We ran r2SCAN with HSE06 band edges on a F self-interstitial in iridium(III) fluoride (space group R-3c) and found that its lattice relaxation energy for hole capture by the -1 charge state is 0.60 eV, its average vibrational quantum for hole capture by a center of charge -1 is 16 meV and its free-to-bound emission linewidth at room temperature (hole capture in charge state -1) is 0.42 eV.